| compound | symmetry | case | functional | speed of sound (longitudinal, polycrystalline) [km s⁻¹] | S-wave velocity of the polycrystalline material [km s⁻¹] | ΘD (elastic) [K] | experiment |
|---|---|---|---|---|---|---|---|
| cesium auride | Pm-3m | +0.8% biaxial strain in the (110) plane | DFT (PBEsol) | 1.816 | 1.028 | 102.9 | unstrained CsAu (CsCl type, Pm-3m): Debye temperature 72 K (from Moessbauer data, at 1 bar, Au-197 Moessbauer) |
| NbTaMo2 | Cmmm | - | DFT (PBEsol) | 5.393 | 2.611 | 344.5 | - |
| La2PSe | P4/mmm | - | DFT (PBEsol) | 4.817 | 2.723 | 300.9 | - |
| BeZn₃S₄ | P-43m | - | DFT (PBE) | 5.840 | 3.237 | 405.0 | - |
| B2 CaPd | - | - | DFT-LDA | 4.032 | 1.844 | 228.0 | - |